Simulation summary

compound; symmetry; method; result
beta-cristobalite SiO₂; No. 122; Tersoff (force field); "cell volume V 191.3 Å³; number of formula units Z 4; volume per atom 15.94 Å³"
InAlZnO₄; No. 160; MACE-MPA-0+D3(BJ) (machine-learned potential); volume of the conventional unit cell (hexagonal axes, 21 atoms) 239.8 Å³
D022 TiAl₃; No. 139; B3LYP; "unit cell volume 127.7 Å³; number of formula units Z 2"
Li₃La₃HgTl₂; No. 189; DFT (r2SCAN); unit cell volume (Z = 1) 248.6 Å³
In₃Se₄; No. 166; optB86b-vdW; "cell volume V (hexagonal axes) 614.7 Å³; number of formula units Z 3"
MoAg; P21/m; PET-OMat-S (machine-learned potential); cell volume V (4 atoms) 66.98 Å³
MgAuGa; No. 216; DFT (r2SCAN); cell volume (12 atoms) 238.0 Å³
La₂Pt₄ZnGe₃; No. 115; DFT (r2SCAN); unit cell volume (Z = 1) 193.8 Å³